Computed values

According to PET-OMat-S (machine-learned potential), CoGa4Mn3Y2 (P-4m2) (remark: not the ground state) has a conventional cell volume of 170.2 Å³, a number of formula units Z of 1 and a volume per atom of 17.02 Å³.
At the vdW-DF-cx level, BiClF2 (Cm) shows a unit cell volume of 165.0 Å³ and a number of atoms in the cell of 8.
According to PBE, AlInP2 (P-4m2) has a conventional cell volume of 93.69 Å³, a number of atoms in the cell of 4 and a volume per atom of 23.42 Å³.
According to r2SCAN, C2NTi2V (C2/m) has a unit cell volume of 114.1 Å³ and a number of formula units Z of 2.
At the PBEsol level, MgVCl6 (R-3) shows a cell volume V (hexagonal axes) of 508.5 Å³ and a number of formula units Z of 3.
At the HSE06 level, AlN2Sc (P4/nmm) shows a unit cell volume of 79.28 Å³, a number of formula units Z of 2 and a volume per atom of 9.909 Å³.
At the PBEsol level, Hf3NTa (Pm-3m) shows a volume of the conventional unit cell (5 atoms) of 85.46 Å³ and a volume per atom of 17.09 Å³.
According to MACE-MPA-0+D3(BJ) (machine-learned potential), tellurium(IV) oxide (Ima2) has a volume of the unit cell (24 atoms) of 396.5 Å³.
At the PBEsol level, Sr5Tl3 (I4/mcm) shows a unit cell volume (32 atoms) of 1209 Å³ and a volume per atom of 37.78 Å³.
According to HSE06, Au2BeSe4Si (I-42m) has a conventional cell volume of 354.6 Å³, a number of atoms in the cell of 16 and a volume per atom of 22.16 Å³.
According to r2SCAN+SOC, Li2AgSn (F-43m) has a unit cell volume (16 atoms) of 279.9 Å³ and a volume per atom of 17.49 Å³.
At the SevenNet-l3i5 (machine-learned potential) level, Ni4Rh (I4/mmm) shows a cell volume (10 atoms) of 116.9 Å³ and a volume per atom of 11.69 Å³.